Task: estimate the r²SCAN result for SrPdAuAl2 (space group P4/nmm).
Answer: computed band gap with SOC 0.00 eV

Q: What does r²SCAN+rVV10 and r²SCAN give for Bi₃SbTe₆ (space group R3̄m)?
A: The average energy of the polar longitudinal-optic modes is 15 meV.

Task: estimate the HSE06 result for a copper interstitial (Cuᵢ) in Al₂₅Hf₁₂.₅O₆₂.₅ glass (remark: this method missed its lab check; a learned potential made the glass; only 3 of 6 sites gave a value).
Answer: σ[ε_vert(+3→+2) − E_VBM] over sites 0.35 eV

Q: What does HSE06+SOC give for SrCuAs (space group P63/mmc)?
A: The intrinsic a-axis conductivity normalised by the relaxation time τ at 300 K is 0.00034 ×10¹⁸ per Ω m s, the intrinsic a-axis conductivity normalised by the relaxation time τ at 600 K is 0.095 ×10¹⁸ per Ω m s, the intrinsic a-axis conductivity normalised by the relaxation time τ at 900 K is 0.82 ×10¹⁸ per Ω m s, the intrinsic c-axis conductivity normalised by the relaxation time τ at 300 K is 6e-05 ×10¹⁸ per Ω m s, the intrinsic c-axis conductivity normalised by the relaxation time τ at 600 K is 0.021 ×10¹⁸ per Ω m s and the intrinsic c-axis conductivity normalised by the relaxation time τ at 900 K is 0.19 ×10¹⁸ per Ω m s.

Task: estimate the r²SCAN result for Sr2ZnCoO2Se2 (space group P3m1).
Answer: bulk modulus K 63 GPa

Task: estimate the r²SCAN result for Nd₃Si₂S₈I (space group C2/c).
Answer: elastic constant C11 85.3 GPa, elastic constant C12 38.1 GPa, elastic constant C13 30.9 GPa, elastic constant C22 80.4 GPa, elastic constant C23 45.6 GPa and elastic constant C33 95.8 GPa

Task: estimate the r²SCAN result for strontium rhodium germanide (Sr₂Rh₃Ge) (space group R3̄m).
Answer: electric field gradient Vzz at Sr 2.14 ×10²¹ V/m², asymmetry parameter of the electric field gradient at Sr 0.00, absolute value of eQV_zz/h at the strontium nucleus 15.8 MHz, highest NQR transition frequency for Sr 2.63 MHz, electric field gradient Vzz at Rh -7.13 ×10²¹ V/m² and asymmetry parameter of the electric field gradient at Rh 0.42

Q: What does r²SCAN give for CsRb2BO3 (space group Pmmn)?
A: The electron effective mass m* is 0.47 m0.